{"compound": "AgAs2BaMg", "space_group": "I-4m2", "method": "r2SCAN", "states at the Fermi level per eV per atom of its element (Ba 5d)": 0.19, "states at the Fermi level per eV per atom of its element (Ag 4d)": 0.18, "states at the Fermi level per eV per atom of its element (As 4s)": 0.014, "states at the Fermi level per eV per atom of its element (As 4p)": 0.84}
{"compound": "Ca2GaPt4Zn3", "space_group": "P-4m2", "method": "r2SCAN", "colour CIELAB (L*)": 84, "colour CIELAB (a*)": -1, "colour CIELAB (b*)": 8, "colour CIELAB (C*)": 8}
{"compound": "amorphous GeSbTe (atomic ratio Ge:Sb:Te = 6:6:88)", "method": "r2SCAN+rVV10", "remark": "a learned potential made the glass", "harmonic heat capacity (100 K) [J/(g K)]": 0.171, "harmonic heat capacity (150 K) [J/(g K)]": 0.186, "harmonic heat capacity (200 K) [J/(g K)]": 0.192, "harmonic heat capacity (250 K) [J/(g K)]": 0.195, "harmonic heat capacity (300 K) [J/(g K)]": 0.197, "harmonic heat capacity (400 K) [J/(g K)]": 0.199}
{"compound": "W2C", "space_group": "P-31m", "method": "r2SCAN", "states at Fermi level with spin-orbit coupling [per eV per atom]": 0.54, "cohesive energy with spin-orbit coupling [eV/atom]": 7.58, "measured": "W2C (hexagonal): cohesive energy 8.44 eV per atom (atomization energy from thermochemical data at 298 K)"}
{"compound": "Cd2Mn3O8", "space_group": "C2/m", "method": "r2SCAN+U", "magnetisation [T]": 0.72}
{"compound": "CuP2Te2Tl3", "space_group": "P-4m2", "method": "r2SCAN", "lowest optical phonon at the zone centre (negative if imaginary) [cm⁻¹]": 31.86, "mean lattice thermal conductivity at 300 K [W/(m K)]": 5.990, "lattice thermal conductivity across the c axis at 300 K [W/(m K)]": 6.681, "lattice thermal conductivity along the c axis at 300 K [W/(m K)]": 4.606, "mean lattice thermal conductivity at 300 K with a single isotope of each element [W/(m K)]": 6.037}
{"compound": "Fe8Si", "space_group": "C2/m", "method": "r2SCAN", "largest atomic moment [μB]": 2.84, "magnetisation [T]": 2.27, "size of the spin polarisation at Fermi level [%]": 13, "lead of parallel spins over the best other order [meV per magnetic atom]": 85}
{"compound": "tetragonal scheelite BiO4V", "space_group": "I4_1/a", "method": "r2SCAN+U+rVV10", "net moment [μB/atom]": 0.00}
{"compound": "HgO", "space_group": "P3221", "system": "(20-21) surface, ending in O over half a plane of Hg and Hg, from the bulk band edges", "method": "HSE06", "surface electron affinity [eV]": 4.55}
{"compound": "Mn2(SO3)(OH)2", "space_group": "Pnma", "method": "r2SCAN+U", "net moment [μB/atom]": 0.00}
{"compound": "C20H44Li2N4", "space_group": "P-1", "method": "HSE06", "theoretical band gap [eV]": 4.34}
{"compound": "CrMgO7P2", "space_group": "P-1", "method": "r2SCAN+U", "shear modulus [GPa]": 45.1, "Young's modulus [GPa]": 110, "Poisson ratio": 0.22, "density [g/cm³]": 3.21, "hydrostatic bulk modulus [GPa]": 49.3, "universal anisotropy index": 3.0}
{"compound": "Ag2F2SSr2Te", "space_group": "P4mm", "method": "r2SCAN", "bulk modulus [GPa]": 58}
{"compound": "ordered TiS1.25Te0.75", "space_group": "P3m1", "method": "r2SCAN+D3(BJ)", "lowest optical phonon at the zone centre (negative if imaginary) [cm⁻¹]": 16.21}
{"compound": "In4MgNi2", "space_group": "R-3m", "system": "(10-11)-oriented surface, 11.1 Å thick layer", "method": "r2SCAN", "density of states within about 0.2 eV of the Fermi level [states/eV per atom]": 0.534}
{"compound": "La12Ni6Zn", "space_group": "Im-3", "method": "r2SCAN", "states at the Fermi level [per eV per atom]": 0.90}
{"compound": "Au2BiSn", "space_group": "Pm", "method": "r2SCAN", "states at the Fermi level [per eV per atom]": 0.43}
{"compound": "Cl6Na2SnSr", "space_group": "R3", "method": "PBEsol+D3", "remark": "doubtful: it relaxed to a cell whose proportions differ from the given one's by over 8%", "lowest optical phonon at the zone centre (negative if imaginary) [cm⁻¹]": 59.07}
{"compound": "AtKO6Pt", "space_group": "P312", "method": "r2SCAN", "electrons per atom (filled shells, O 2p)": 4.8, "band centre from the valence band top (filled shells, O 2p) [eV]": -2.83}
{"compound": "Cu2RhZr3", "space_group": "Cmmm", "method": "r2SCAN", "unscreened plasma energy of free electrons [eV]": 4.25, "least unscreened plasma energy over polarisations [eV]": 3.42, "lowest plasmon [eV]": 13.32, "plasmonic quality −ε1/ε2 at 633 nm": 0.60, "sunlight absorbed by an opaque piece [%]": 37, "daylight through a 10 nm film [%]": 36}
{"compound": "CCr2Rh4", "space_group": "P-3m1", "system": "(10-11)-oriented surface", "method": "r2SCAN", "work function [eV]": 4.68}
{"compound": "schafarzikite-type MgO4Sb2", "system": "fluorine atom occupying an oxygen lattice site (FO), 8h position, fractional coordinates 0.13, 0.4, 0, optimal growth conditions for forming this defect", "method": "r2SCAN with HSE06 band edges", "formation energy with Fermi level at valence band top (charge +1) [eV]": -1.56, "formation energy with Fermi level at valence band top (charge 0) [eV]": 1.37, "formation energy with Fermi level at valence band top (charge -1) [eV]": 4.59}
{"compound": "rhombohedral BaO3Ti", "system": "niobium atom occupying a titanium lattice site (NbTi)", "method": "HSE06", "remark": "further charges may be stable", "emission width at 300 K (hole capture at charge 0) [eV]": 0.62}
{"compound": "CrNiPtV", "space_group": "Pmmm", "method": "r2SCAN", "energy of formation [eV/atom]": -0.33}